Calculated properties

MACE-MPA-0 (machine-learned potential) run on As₃Ga₂In₄N₃ (P3m1, trigonal) finished: cell volume V = 243.9 Å³, number of atoms in the cell = 12